{"formula": "TeOBr2", "sg": "Pca2_1, No. 29", "xc": "rVV10", "unit cell volume (Z = 4) [Å³]": 408.9}
{"formula": "Ca2Hf2SiCl5", "sg": "Immm, No. 71", "xc": "PET-OMAD-S (machine-learned potential)", "unit cell volume [Å³]": 444.9, "number of atoms in the cell": 20}
{"formula": "Ta5Si3As", "sg": "P-1, No. 2", "xc": "r²SCAN+rVV10", "unit cell volume [Å³]": 288.2, "number of atoms in the cell": 18}
{"formula": "intermetallic NbGa", "sg": "Cmcm, No. 63", "xc": "DFT (r2SCAN)", "unit cell volume (Z = 4) [Å³]": 131.8}
{"formula": "LiPSe2", "sg": "Cm, No. 8", "xc": "DFT (PBE)", "unit cell volume [Å³]": 167.0, "number of atoms in the cell": 8}
{"formula": "barium ruthenium oxide Ba3RuO6", "sg": "C2/m, No. 12", "xc": "DFT (r2SCAN)", "unit cell volume [Å³]": 333.5, "number of formula units Z": 2}
{"formula": "intermetallic BaAg2Sn2", "sg": "Fmmm, No. 69", "xc": "AM05", "unit cell volume (Z = 4) [Å³]": 526.7}
{"formula": "K3LiSb4O12", "sg": "R3, No. 146", "xc": "DFT (r2SCAN)", "unit cell volume (hexagonal axes) [Å³]": 919.8, "number of formula units Z": 3}
{"formula": "Bi2Hg3S2Cl8", "sg": "C2/m", "xc": "r²SCAN+D3", "unit cell volume [Å³]": 799.8, "number of atoms in the cell": 30, "volume per atom [Å³]": 26.66}
{"formula": "tetragonal Heusler Rh2FeSn", "xc": "DFT (r2SCAN)", "unit cell volume [Å³]": 119.6, "number of atoms in the cell": 8}
{"formula": "RaB2S4", "sg": "I4, No. 79", "xc": "r²SCAN+rVV10", "unit cell volume (14 atoms) [Å³]": 298.8}
{"formula": "L12 CoPt3", "xc": "DFT (r2SCAN)", "remark": "doubtful: the run may have ended in a false, metastable or unconverged electronic or spin state", "unit cell volume (Z = 1) [Å³]": 57.66}
{"formula": "HfZrGeO6", "sg": "I4mm", "xc": "DFT (r2SCAN)", "unit cell volume (Z = 2) [Å³]": 185.3, "volume per atom [Å³]": 10.30}
{"formula": "TlSbO4", "sg": "Cmmm, No. 65", "xc": "PET-MAD-S 1.6 (machine-learned potential)", "unit cell volume [Å³]": 159.3, "number of atoms in the cell": 12, "volume per atom [Å³]": 13.28}
{"formula": "cadmium tantalum oxide Cd2Ta2O7", "sg": "Fd-3m, No. 227", "xc": "DFT (r2SCAN)", "unit cell volume (88 atoms) [Å³]": 1123, "volume per atom [Å³]": 12.76}
{"formula": "potassium barium cadmium telluride K2BaCd2Te4", "sg": "C2/m, No. 12", "xc": "hybrid DFT (HSE06)", "unit cell volume [Å³]": 719.4, "number of atoms in the cell": 18}